Simulation summary

r2SCAN predicts that Cr2IrNi5 [Pbam] has a N(EF) including spin-orbit coupling of 0.95 per eV per atom and an E_coh (SOC) of 4.56 eV per atom.
r2SCAN gives Hf3Mn [Immm] a N(EF) including spin-orbit coupling of 0.49 per eV per atom and an E_coh (SOC) of 5.31 eV per atom.